DFT results

Compound  Space group  Case  Method  Remark  Result  lab value
Na2CuP2O7  #15  -  r²SCAN+U  -  enthalpy of formation -2.26 eV per atom  -
ordered Sn0.25Ge0.625Si0.125  #6  -  TM  -  electronic DOS in a window of about ±0.4 eV centered on the Fermi energy 0.076 states/eV per atom  -
KYMnS3  #63  -  r²SCAN+rVV10  -  average volume per atom 24.5 Å^3/atom  -
Y3ZnGa2  #164  neutral vacancy on the yttrium sublattice (next to 5 Ga and 3 Zn), 36-atom simulation cell  DFT (PBEsol)  -  electronic DOS in a window of about ±0.4 eV centered on the Fermi energy 0.641 states/eV per atom  -
Tl2Ag2ThTe4  #12  -  r²SCAN+rVV10  -  energy offset between the first and second valence bands 0.21 eV  -
Sr2ZnPBi(010) slab  #11  slab thickness = 6.7 Å  r²SCAN+SOC  -  surface ionization energy 3.79 eV  -
matlockite-type BaClF  #129  -  HSEsol  -  bulk modulus 49 GPa  bulk modulus = 62 GPa
Mo2Si  #140  -  r2SCAN meta-GGA  -  Mo 4d orbital occupancy per atom 5.3; molybdenum 4d band centre (filled states only, Fermi level at zero) -2.73 eV; Si 3p orbital occupancy per atom 2.7; silicon 3p band centre (filled states only, Fermi level at zero) -4.65 eV  -
glassy Si-La-Hf-O (cation ratio Si:La:Hf = 37:36:27)  -  -  r²SCAN+rVV10  a learned potential made the glass  Born effective charge averaged over Hf atoms 4.69 e; Born effective charge averaged over La atoms 4.09 e; Born effective charge averaged over O atoms -2.17 e; Born effective charge averaged over Si atoms 3.32 e  -
TlBiF4  P21/m  (100) surface  r²SCAN+rVV10  -  surface energy σ 0.38 J/m²  -
Zr8Co4SnSb3  #8  -  DFT (PBEsol)  -  electronic DOS in a window of about ±0.4 eV centered on the Fermi energy 0.832 states/eV per atom  -
La2PdAg3  Pmm2  -  r2SCAN meta-GGA  -  real part of the dielectric function at 633 nm -4.6; dielectric loss factor ε″ at 633 nm wavelength 9.7  -
CsAu  Fm-3m  temperature: 600, bands: hse06, carriers: electrons, doping: 19  phonons at Γ and the response to a field (r²SCAN+rVV10)  -  AMSET input static dielectric constant ε0 6.1; ħω_po 9 meV  -
BiInSe3  #160  tin on the indium site  r²SCAN+rVV10 with HSE06 band edges  -  zero-phonon line for hole capture in charge state 0 0.77 eV; relaxation energy E_rel (hole capture, initial charge 0) 0.29 eV; mean phonon energy Eph for capture of a hole by the 0 charge state 17 meV; HR factor S, lower limit (h⁺ capture, charge state 0) 17.3; classical nonradiative hole-trapping barrier (defect charge 0 before capture) 0.19 eV; luminescence peak if a centre of charge 0 captures a hole radiatively 0.48 eV  -
Mg2SeS  R-3m  Se on S's site, in the growth that favours it most  r²SCAN with HSE06 band edges  -  E_form at the VBM (q = 0) -0.08 eV  -
NaLi2TaO4  #121  -  r2SCAN meta-GGA  -  size of the Li NMR quadrupolar coupling CQ 0.237 MHz; highest pure quadrupole resonance frequency of lithium 0.119 MHz; EFG tensor eigenvalue Vzz for Ta 8.17 ×10²¹ V/m²; ηQ(Ta) 0.00; size of the Ta NMR quadrupolar coupling CQ 626 MHz; highest pure quadrupole resonance frequency of tantalum 134 MHz  -